Simulation summary

- Zr3Te2S2Cl4 (P2, no. 3): HSEsol volume of the unit cell 313.9 Å³, number of atoms in the cell 11
- YTiB4 (Cmmm): DFT-r2SCAN cell volume 254.4 Å³, number of formula units Z 4
- MgCd2Sn2Te5 (R-3m, no. 166): SevenNet-l3i5 (machine-learned potential) conventional cell volume (hexagonal axes) 901.9 Å³, number of formula units Z 3
- elpasolite Rb2NaAlF6 (Fm-3m, no. 225): revPBE+D3(BJ) cell volume V 602.4 Å³, number of formula units Z 4, volume per atom 15.06 Å³
- RhPdSb2 (P21/m, no. 11): BEEF-vdW unit cell volume (8 atoms) 163.9 Å³
- SrSn3O2F10 (C2/m, no. 12): DFT-r2SCAN conventional cell volume (Z = 2) 459.8 Å³
- 2-manganese tetraphosphide (P-1, no. 2): DFT-r2SCAN unit cell volume 145.0 Å³, number of atoms in the cell 10
- RbYMg2S4 (R-3m, no. 166): r2SCAN+rVV10 cell volume V (hexagonal axes) 598.6 Å³, number of formula units Z 3, volume per atom 24.94 Å³